DFT results

crystal, symmetry, case, method, remark, result, experimental value
Er3Ga5O12 garnet, -, -, r2SCAN, -, shear modulus 92.9 GPa; Young's modulus 238 GPa; Poisson ratio 0.28; density 7.62 g/cm³; hydrostatic bulk modulus 183 GPa; universal anisotropy index 0.02, density = 7.49 g/cm³ (garnet)
InAl3Sb4, P-43m, C on Sb's site, HSE06, -, transition level above valence band (0/-1) 0.05 eV; transition level below conduction band (0/-1) 1.46 eV, -
LiNbO3-type ZnSnO3, R3c, at 300 K, r2SCAN, -, lattice thermal conductivity 8.0 W/(m K); isotopically pure lattice thermal conductivity 8.1 W/(m K); lattice thermal conductivity in 100 nm grains 4.8 W/(m K); lattice thermal diffusivity 2.8 mm²/s; isochoric heat capacity 2.87 MJ/(m³ K); heat capacity weighted anharmonic linewidth percent of frequency 2.3, -
"Ag–As–Se–S glass (21 at.% Ag, 34 at.% As, 23 at.% Se and 22 at.% S)", -, -, r2SCAN with HSE06's shift, "a learned potential made the glass; this method failed a lab check: Tauc gap, between like materials", calculated Tauc gap 0.872 eV, -
monoclinic HfB2O5, P2_1/c, -, revPBE+D3, -, isotropic shear modulus 138 GPa; isotropic Young's modulus 343 GPa; isotropic Poisson's ratio 0.243; elastic constant C11 390 GPa; elastic constant C12 133 GPa; elastic constant C13 101 GPa, -
orthorhombic Y3GaSe6, Cmc2_1, -, r2SCAN+rVV10, -, volume 25.8 Å³ per atom, -
tetragonal Ca2Mg2GeSi, P4mm, "Li_Ca, Wyckoff position 1b at (0.5, 0.5, 0.31), most favourable chemical potential limit for the defect", r2SCAN with HSE06 band edges, -, formation energy with Fermi level at valence band top (charge 0) 0.48 eV; formation energy with Fermi level at valence band top (charge -1) 0.50 eV, -
monoclinic Mg2ZnCdSSe3, Cm, superlattice with 1/1 periodicity, r2SCAN, -, volume 25.0 Å³ per atom, -
rhombohedral Rb2Nb(IO3)6, R-3, -, r2SCAN, -, "electrons per atom (filled shells, Rb 4p) 6.0; band centre from the valence band top (filled shells, Rb 4p) -11.05 eV; electrons per atom (filled shells, Nb 4d) 2.7; band centre from the valence band top (filled shells, Nb 4d) -5.19 eV; electrons per atom (filled shells, I 5p) 2.1; band centre from the valence band top (filled shells, I 5p) -7.75 eV", -
orthorhombic indium(II) selenide, Pnnm, -, mBJ, -, calculated smallest direct gap 1.645 eV, InSe (hexagonal layered): smallest direct gap = 1.4 eV
tetragonal Ti4IrCo, P4/mmm, -, PBEsol, -, volume 14.4 Å³ per atom, -
tetragonal Pd4CuZn5, P4/mmm, -, r2SCAN, -, absorption of a small sphere in water (400 to 700 nm) 28 μm²/μm³; absorption of a small sphere in water (700 to 1350 nm) 3.5 μm²/μm³, -
trigonal Cs3Mg2SnCl9, P-3m1, -, r2SCAN+rVV10, -, electron mass (in the ab plane) 0.40 m_e; electron mass (along c) 0.71 m_e, -
pseudowollastonite (CaSiO3), C2/c, interstitial H, r2SCAN with HSE06 band edges, -, transition level above valence band (+1/-1) 4.22 eV; transition level below conduction band (+1/-1) 2.31 eV, -
trigonal Ba5Pt2O9, P321, "O_i, optimal growth conditions for forming the defect", r2SCAN with HSE06 band edges, further charges may be stable, formation energy with Fermi level at valence band top (charge 0) 1.58 eV; formation energy with Fermi level at valence band top (charge -1) 3.04 eV; formation energy with Fermi level at valence band top (charge -2) 4.50 eV, -
chalcopyrite BeGeP2, -, temperature: 300, r2SCAN, -, lattice thermal conductivity in its best direction at 300 K by the Boltzmann equation in r2SCAN 69.93 W/(m K); mean lattice thermal conductivity with one isotope of each element at 300 K by the Boltzmann equation in r2SCAN 80.88 W/(m K); share of the heat-carrying phonons' scattering that is by four-phonon collisions at 300 K by the Boltzmann equation in r2SCAN 5.3 %; free path beyond which half of the heat is carried at 300 K by the Boltzmann equation in r2SCAN 521.8 nm; lattice thermal conductivity along a at 300 K by the Boltzmann equation in r2SCAN 66.60 W/(m K); lattice thermal conductivity along b at 300 K by the Boltzmann equation in r2SCAN 66.60 W/(m K), -
cubic Zr4Ni4SnGe3, P-43m, -, "the study of doping limits (r2SCAN+rVV10, against HSE06's band edges)", -, p-type doping limit above the valence-band top -0.35 eV; n-type doping limit below the conduction-band bottom -0.96 eV, -
"silicon-nitrogen-oxygen glass (40 at.% Si, 40 at.% N and 20 at.% O)", -, electrons trapped by the film itself, HSE06, this method missed its lab check in oxides; a learned potential made the glass; often inside a band, standard deviation over sites of the vertical level above valence band (charge -1 to -2) 0.49 eV, -
hexagonal Li8GeO6, P6_3cm, -, r2SCAN, -, switching barrier upper bound 98.5 meV/atom; polar well depth upper bound 98.5 meV/atom; ideal switching field upper bound 281 MV/cm; non-polar reference's energy above the crystal 98.5 meV/atom, -
tetragonal CaCoNiAs2, I-4m2, -, r2SCAN, -, quadrupole coupling size (Co) 39.8 MHz; highest NQR line (Co) 8.53 MHz; field gradient Vzz (Ni) -2.68 ×10²¹ V/m²; field gradient's asymmetry (Ni) 0.00; quadrupole coupling size (Ni) 10.5 MHz; highest NQR line (Ni) 5.25 MHz, -
Ba2B2O5, P21/c, -, r2SCAN, -, energy above hull 4 meV/atom; cohesive energy 6.38 eV/atom; density 4.38 g/cm³, -
Sn6SiO8, F-43m, holes, r2SCAN+SOC, -, Seebeck coefficient at 600 K (doping 1e+18 per cm³) 751 μV/K; Seebeck coefficient at 600 K (doping 1e+19 per cm³) 552 μV/K; Seebeck coefficient at 600 K (doping 1e+20 per cm³) 354 μV/K; Seebeck coefficient at 600 K (doping 1e+21 per cm³) 154 μV/K, -
1T-VTe2, P-3m1, +1% uniaxial strain along [0001], rev-vdW-DF2, -, "energy relative to the unstrained cell 0.153 meV/atom; uniaxial stress, positive in tension 0.170 GPa", -
Fr2NaAmCl6, Fm-3m, -, r2SCAN+rVV10, -, field gradient Vzz (Cl) 3.15 ×10²¹ V/m²; field gradient's asymmetry (Cl) 0.17; quadrupole coupling size (Cl) 6.21 MHz; highest NQR line (Cl) 3.12 MHz, -